First-principles data

Pd3Be on amorphous Al2O3 | r2SCAN (remark: a learned potential made the glass; this method failed a lab check: effective work function on HfO₂) | effective gate work function φm,eff: 4.802 eV
amorphous Al2O3 covered by Hf3Sb | r2SCAN (remark: a learned potential made the glass; this method failed a lab check: effective work function on HfO₂) | effective gate work function φm,eff: 3.74 eV